First-principles data

compound & space group & theory & heat of formation [eV per atom] \\
\hline
Al$_5$CuRh$_4$ & P4/mmm, #123 & r²SCAN & -0.99 \\